{"formula": "TiMoReS6", "sg": "Cm, no. 8", "case": "at a pressure of 3 GPa", "xc": "PBEsol+DMFT", "Sommerfeld coefficient [mJ/(mol K²)]": 4.698}